Computed values

Mn2Fe2Cu [P4/nmm], transition: Néel by r2SCAN disordered spins => T_N^MFA (disordered-spin method) 1864 K
RbFeO2 [Pna21], transition: Néel by r2SCAN disordered spins, mean field => T_N^MFA (disordered-spin method) 1757 K